Lu<sub>3</sub>Be<sub>2</sub>Si<sub>3</sub> (space group Cmcm, #63)
functional: r²SCAN
net magnetic moment: 0.90 μB per formula unit

Sr<sub>2</sub>CuSF<sub>3</sub> (space group P4/nmm, #129)
functional: r²SCAN
total spin moment: 0.00 μB per formula unit

WMo<sub>2</sub>MnB<sub>4</sub> (space group Imm2, #44)
functional: r²SCAN
M<sub>tot</sub>: 0.00 μB per formula unit

KVF<sub>2</sub>Cl<sub>2</sub> (space group P4/mmm, #123)
functional: HSE03
remark: another spin order may be lower
net magnetic moment: 2.00 μB per formula unit

TiAg (space group Pmma)
functional: GGA-PBEsol
net moment: 0.38 μB/formula unit

rhombohedral ErOF
functional: LDA (VWN)
remark: other calculations of this phase find no net moment
total magnetic moment per formula unit: 3.0 μB

Na<sub>2</sub>Cu<sub>2</sub>ZnTe<sub>3</sub> (space group Imm2, #44)
functional: r²SCAN
total magnetic moment: 0.00 μB per formula unit

La<sub>4</sub>Ti<sub>2</sub>W<sub>7</sub>O<sub>27</sub> (space group Cmmm, #65)
functional: r²SCAN
remark: the magnetic order is undecided
total magnetic moment per formula unit: 1.02 μB

NbV<sub>5</sub>(PO<sub>4</sub>)<sub>6</sub> (space group P1, #1)
functional: r²SCAN+U
total magnetic moment per formula unit: 2.00 μB

Y<sub>5</sub>Re<sub>2</sub>O<sub>12</sub> (space group C2/m, #12)
functional: GGA-PBE
net moment per formula unit: 0.00 μB

Fe5Ir3 (space group P4/mmm)
functional: r²SCAN
total spin moment: 18.50 μB per formula unit

ZrCu (space group Cm, #8)
functional: r²SCAN
remark: the magnetic order is undecided
net moment: 0.1 μB/formula unit